According to SevenNet-0 (machine-learned potential), orthorhombic Co₅Ni in Cmmm has a shear modulus (Hill average) of 60.73 GPa, a Young's modulus (Hill average) of 160.7 GPa, a Poisson's ratio (Hill average) of 0.323, a longitudinal speed of sound in a polycrystal of 5.090 km/s, a transverse speed of sound in a polycrystal of 2.603 km/s and an elastic Debye temperature of 391.4 K.

At the PET-OMat-S (machine-learned potential) level, NiPt3Si4 in Pm shows a shear modulus (Hill average) of 63.95 GPa, a Young's modulus (Hill average) of 170.5 GPa, a highest zone-centre vibration of the computed cell of 426.3 cm⁻¹, an energy of mixing from NiSi and PtSi in the Pnma structure of 5.617 meV/atom, a Poisson's ratio (Hill average) of 0.333 and a longitudinal speed of sound in a polycrystal of 4.865 km/s.

According to MACE-MPA-0 (machine-learned potential), hexagonal RuPt₂CoGe₂ in P6̄m2 has a shear modulus (Hill average) of 19.10 GPa, a Young's modulus (Hill average) of 55.58 GPa, an elastic constant C11 of 254.8 GPa, an elastic constant C12 of 243.2 GPa, an elastic constant C13 of 151.2 GPa and an elastic constant C33 of 260.9 GPa.

At the PET-OMat-S (machine-learned potential) level, monoclinic SrCuNiP₂ in C2 shows a shear modulus (Hill average) of 58.74 GPa, a Young's modulus (Hill average) of 144.2 GPa, a highest zone-centre vibration of the computed cell of 318.8 cm⁻¹, an energy relative to the I-4m2 order of -7.250 meV/atom, a Poisson's ratio (Hill average) of 0.227 and a longitudinal speed of sound in a polycrystal of 5.439 km/s.